DFT results

Crystal, Symmetry, Case, Functional, Result, experiment
Ba₃Zn₂As₄, "C2/m, monoclinic", conduction electrons, HSE06 + spin-orbit coupling, "S (900 K, doping 1e+18 cm⁻³) -13 μV/K; S (900 K, doping 1e+19 cm⁻³) -18 μV/K; S (900 K, doping 1e+20 cm⁻³) -58 μV/K", -
rock salt strontium oxide, "Fm3̄m, cubic", -, rev-vdW-DF2, bulk modulus 88 GPa, bulk modulus 89 GPa
Hf₄RhZn, "P4/mmm, tetragonal", +2% biaxial strain in the (001) plane, DFT (PBEsol), atomic volume 18.9 Å^3/atom, -
BiCu₄O₃, "P2/c, monoclinic", no spin, r2SCAN+rVV10, ρ_calc 8.10 g/cm^3; cohesive energy 4.09 eV/atom, -